First-principles data

FeLi2O3 (P3_1); r2SCAN+U; unit-cell volume (Z = 3) 150.5 Å³; volume per atom 8.360 Å³